Within r²SCAN, Hf2Zr2As (space group P-3m1) is found to have a volume of the unit cell of 111.3 Å³, a number of atoms in the cell of 5 and a volume per atom of 22.25 Å³.

InGaAlTe4 (space group I-4) was studied in PBEsol, where its volume of the unit cell (Z = 2) equals 450.0 Å³.

Within r²SCAN, ScMo2N3 (space group P-1) is found to have a volume of the unit cell of 196.9 Å³ and a number of formula units Z of 3.

Pd5AuSn2 (space group Amm2) was studied in PBEsol, where its volume of the unit cell (16 atoms) equals 257.0 Å³.

InGaS3 (space group R3m) was studied in rev-vdW-DF2, where its volume of the unit cell (hexagonal axes) equals 310.0 Å³, its number of formula units Z equals 3 and its volume per atom equals 20.67 Å³.

beta-silver(I) iodide (space group P63mc) was studied in HSEsol, where its volume of the unit cell (Z = 2) equals 136.8 Å³.

WRe2Se4 (space group P-1) was studied in r²SCAN, where its volume of the unit cell (14 atoms) equals 303.0 Å³.

SiCO2Cl (space group C2/m) was studied in r2SCAN+rVV10, where its volume of the unit cell equals 357.7 Å³ and its number of atoms in the cell equals 20.

CoPdBiAs (space group Pmm2) was studied in PBEsol, where its volume of the unit cell equals 141.2 Å³ and its number of formula units Z equals 2.

Within PBE, sinoite (disilicon dinitride oxide) is found to have a volume of the unit cell of 243.7 Å³, a number of formula units Z of 4 and a volume per atom of 12.18 Å³.

Within PBE, PtPdGeSi (space group P21/m) is found to have a volume of the unit cell (Z = 2) of 128.1 Å³ and a volume per atom of 16.01 Å³.

Within r²SCAN, SrAsH (space group P21/m) is found to have a volume of the unit cell of 134.3 Å³ and a number of atoms in the cell of 6.

TiZr5 (space group C2/m) was studied in HISS (remark: doubtful: it relaxed to a cell whose proportions differ from the given one's by over 8%), where its volume of the unit cell (12 atoms) equals 273.3 Å³.

Within r²SCAN, Zr4InC3 (space group P63/mmc) is found to have a volume of the unit cell (Z = 2) of 252.2 Å³.

SrRu2O6 (space group P-31m) was studied in GAM, where its volume of the unit cell equals 127.4 Å³ and its number of formula units Z equals 1.

Within HSE06, GeTiO4 (space group C2221) is found to have a volume of the unit cell of 510.0 Å³ and a number of atoms in the cell of 24.

Bi6SeTe8 (space group P3m1) was studied in rev-vdW-DF2, where its volume of the unit cell equals 510.5 Å³ and its number of atoms in the cell equals 15.

SiC (space group P3m1) was studied in PBEsol, where its volume of the unit cell equals 85.16 Å³ and its number of atoms in the cell equals 8.

Within WC, Ga2BAs2Sb (space group Imm2) is found to have a volume of the unit cell of 253.2 Å³ and a number of formula units Z of 2.

Within r²SCAN, Cu4Al7TiS16 (space group R-3m) is found to have a volume of the unit cell (hexagonal axes) of 1465 Å³ and a number of formula units Z of 3.

Within HSE06, MgSe2 (space group Pnnm) is found to have a volume of the unit cell (Z = 2) of 138.3 Å³.

Within rMS-RPBEl, Mg2HfBiO6 (space group R3) is found to have a volume of the unit cell (hexagonal axes) of 370.3 Å³ and a number of atoms in the cell of 30.

Ce3TcI3 (space group P21/m) was studied in r2SCAN+rVV10, where its volume of the unit cell equals 490.6 Å³ and its number of formula units Z equals 2.

TiSnB2Se6 (space group R-3) was studied in optB88-vdW, where its volume of the unit cell (hexagonal axes) equals 708.6 Å³ and its number of formula units Z equals 3.